| Compound | Space group | Theory | Result |
|---|---|---|---|
| YTiAsO | P4/nmm | r2SCAN | As 4p electron count per atom (filled states) 3.9; centre of gravity of the occupied As 4p states with respect to the Fermi energy -3.27 eV; O 2p electron count per atom (filled states) 4.9; centre of gravity of the occupied O 2p states with respect to the Fermi energy -4.63 eV |
| ZrTa2Nb | P4/mmm | r2SCAN | Zr 4d electron count per atom (filled states) 3.1; centre of gravity of the occupied Zr 4d states with respect to the Fermi energy -1.51 eV; Ta 5d electron count per atom (filled states) 3.9; centre of gravity of the occupied Ta 5d states with respect to the Fermi energy -1.63 eV; Nb 4d electron count per atom (filled states) 4.4; centre of gravity of the occupied Nb 4d states with respect to the Fermi energy -1.86 eV |
| C24H26N4O14Zn | P-1 | r²SCAN+rVV10 | C 2p electron count per atom (filled states) 2.7; VBM-referenced center of mass of the occupied C 2p partial DOS -4.90 eV; O 2p electron count per atom (filled states) 4.7; VBM-referenced center of mass of the occupied O 2p partial DOS -3.43 eV |
| In16Ni3Y4 | #123 | r2SCAN | In 5p electron count per atom (filled states) 2.1; centre of gravity of the occupied In 5p states with respect to the Fermi energy -3.49 eV |
| TaInOI4 | #5 | r²SCAN+rVV10 | In 5s electron count per atom (filled states) 1.9; VBM-referenced center of mass of the occupied In 5s partial DOS -3.25 eV; In 5p electron count per atom (filled states) 0.8; VBM-referenced center of mass of the occupied In 5p partial DOS -3.16 eV; Ta 5d electron count per atom (filled states) 2.9; VBM-referenced center of mass of the occupied Ta 5d partial DOS -4.07 eV |
| Ta2LaO5N | #4 | r2SCAN | La 5d electron count per atom (filled states) 1.1; VBM-referenced center of mass of the occupied La 5d partial DOS -3.43 eV; La 4f electron count per atom (filled states) 0.2; VBM-referenced center of mass of the occupied La 4f partial DOS -2.36 eV; Ta 5d electron count per atom (filled states) 2.4; VBM-referenced center of mass of the occupied Ta 5d partial DOS -3.99 eV |
| USc2Rb2Te6 | #12 | r²SCAN+rVV10 | Te 5s electron count per atom (filled states) 1.7; VBM-referenced center of mass of the occupied Te 5s partial DOS -10.49 eV; Te 5p electron count per atom (filled states) 4.7; VBM-referenced center of mass of the occupied Te 5p partial DOS -2.10 eV |
| Ba3MoO6 | C2/m | r2SCAN | Ba 5p electron count per atom (filled states) 5.9; VBM-referenced center of mass of the occupied Ba 5p partial DOS -10.90 eV; Mo 4d electron count per atom (filled states) 3.4; VBM-referenced center of mass of the occupied Mo 4d partial DOS -3.87 eV; O 2p electron count per atom (filled states) 5.1; VBM-referenced center of mass of the occupied O 2p partial DOS -1.81 eV |
| IrOsGdSi2 | #119 | r2SCAN | Ir 5d electron count per atom (filled states) 8.1; centre of gravity of the occupied Ir 5d states with respect to the Fermi energy -3.55 eV; Si 3p electron count per atom (filled states) 2.8; centre of gravity of the occupied Si 3p states with respect to the Fermi energy -4.24 eV |
| NaV3S2O14H6 | #166 | r²SCAN+U | O 2p electron count per atom (filled states) 5.0; VBM-referenced center of mass of the occupied O 2p partial DOS -4.72 eV |
| Zr2HfYP4 | #10 | r2SCAN | Y 4d electron count per atom (filled states) 2.2; Hf 5d electron count per atom (filled states) 3.0; Zr 4d electron count per atom (filled states) 3.0; centre of gravity of the occupied Zr 4d states with respect to the Fermi energy -3.48 eV; P 3p electron count per atom (filled states) 3.8; centre of gravity of the occupied P 3p states with respect to the Fermi energy -3.94 eV |
| TcCr2AsO6 | #1 | r²SCAN+U | As 4p electron count per atom (filled states) 1.6; VBM-referenced center of mass of the occupied As 4p partial DOS -6.24 eV; O 2p electron count per atom (filled states) 5.0; VBM-referenced center of mass of the occupied O 2p partial DOS -5.24 eV |